Calculated properties

GGA-PBEsol run on TiNi7 [P-6m2], on the lattice of VNi7 finished: elastic constant C44 = 74.95 GPa, maximum local spin moment = 0.302 Bohr magnetons, Voigt-Reuss-Hill Poisson ratio ν_VRH = 0.339, isotropic aggregate VP = 6.393 km/s, polycrystalline shear wave velocity = 3.155 km/s, Debye temperature derived from elastic moduli = 480.9 K
MACE-MPA-0 (machine-learned potential) run on WRu₃ [I4/mmm, No. 139] finished: elastic constant C44 = 188.7 GPa, Voigt-Reuss-Hill Poisson ratio ν_VRH = 0.291, isotropic aggregate VP = 6.125 km/s, polycrystalline shear wave velocity = 3.323 km/s, Debye temperature derived from elastic moduli = 452.8 K
GGA-PBEsol run on MnInGaTe₄ [I4̄, No. 82] (remark: not the ground state) finished: elastic constant C44 = 19.69 GPa, maximum local spin moment = 4.239 Bohr magnetons, Voigt-Reuss-Hill Poisson ratio ν_VRH = 0.277, isotropic aggregate VP = 2.980 km/s, polycrystalline shear wave velocity = 1.655 km/s, Debye temperature derived from elastic moduli = 173.8 K
PET-OMat-S (machine-learned potential) run on ScAgNiGa [P6₃mc, No. 186] finished: elastic constant C44 = 38.32 GPa, Voigt-Reuss-Hill Poisson ratio ν_VRH = 0.334, isotropic aggregate VP = 4.727 km/s, polycrystalline shear wave velocity = 2.361 km/s, Debye temperature derived from elastic moduli = 308.4 K
PET-OMAD-S (machine-learned potential) run on CdZn4S5 [R3m] finished: elastic constant C44 = 24.36 GPa, Voigt-Reuss-Hill Poisson ratio ν_VRH = 0.322, isotropic aggregate VP = 5.005 km/s, polycrystalline shear wave velocity = 2.563 km/s, Debye temperature derived from elastic moduli = 313.6 K
PET-OMat-S (machine-learned potential) run on Ni2AgSn4 [R-3m] finished: elastic constant C44 = 33.52 GPa, Voigt-Reuss-Hill Poisson ratio ν_VRH = 0.312, isotropic aggregate VP = 3.793 km/s, polycrystalline shear wave velocity = 1.981 km/s, Debye temperature derived from elastic moduli = 241.1 K
PET-OMAD-S (machine-learned potential) run on KNaCdSnS₄ [I4̄, No. 82] finished: elastic constant C44 = 13.75 GPa, Voigt-Reuss-Hill Poisson ratio ν_VRH = 0.345, isotropic aggregate VP = 3.460 km/s, polycrystalline shear wave velocity = 1.682 km/s, Debye temperature derived from elastic moduli = 188.9 K
EAM (force field) run on Ta2Mo5 [I4/mmm] finished: elastic constant C44 = 105.2 GPa, Voigt-Reuss-Hill Poisson ratio ν_VRH = 0.313, isotropic aggregate VP = 5.553 km/s, polycrystalline shear wave velocity = 2.898 km/s, Debye temperature derived from elastic moduli = 381.6 K
PET-OMat-S+D3(BJ) (machine-learned potential) run on In3Ga2Al2As7 [R3m] finished: elastic constant C44 = 25.84 GPa, Voigt-Reuss-Hill Poisson ratio ν_VRH = 0.291, Vickers hardness predicted by an empirical model = 4.512 GPa, isotropic aggregate VP = 4.507 km/s, polycrystalline shear wave velocity = 2.447 km/s, Debye temperature derived from elastic moduli = 277.1 K
PET-MAD-S 1.6 (machine-learned potential) run on InAlAsSb [P4/mmm, No. 123], on the lattice of InGaAsSb finished: elastic constant C44 = 16.33 GPa, Voigt-Reuss-Hill Poisson ratio ν_VRH = 0.301, isotropic aggregate VP = 4.042 km/s, polycrystalline shear wave velocity = 2.155 km/s, Debye temperature derived from elastic moduli = 249.9 K
MACE-MPA-0 (machine-learned potential) run on Y₈FeSb₃Te₄ [R3̄m, No. 166] finished: elastic constant C44 = 38.80 GPa, Voigt-Reuss-Hill Poisson ratio ν_VRH = 0.262, isotropic aggregate VP = 4.079 km/s, polycrystalline shear wave velocity = 2.316 km/s, Debye temperature derived from elastic moduli = 248.2 K
GGA-PBEsol run on BaSrAuAg [F4̄3m, No. 216] finished: elastic constant C44 = 16.31 GPa, ħω_p (directional average) = 4.544 eV, product of resistivity and electron mean free path, averaged over directions = 13.68 10⁻¹⁶ Ω m², Voigt-Reuss-Hill Poisson ratio ν_VRH = 0.308, isotropic aggregate VP = 2.746 km/s, polycrystalline shear wave velocity = 1.446 km/s